Calculated properties

trigonal ordered GeS$_{0.5}$SeTe$_{0.5}$ [P3m1] by HSE06 (remark: doubtful: it includes the strain energy of another functional's geometry) -> E$_f$ 0.0 eV atom⁻¹